First-principles data

HSE06 + spin-orbit coupling predicts that electron carriers in CuSnAsS4 [Imma, no. 74] has a Seebeck coefficient at 600 K (doping 1e+18 per cm³) of -476 μV/K, a Seebeck coefficient at 600 K (doping 1e+19 per cm³) of -299 μV/K and a Seebeck coefficient at 600 K (doping 1e+20 per cm³) of -149 μV/K.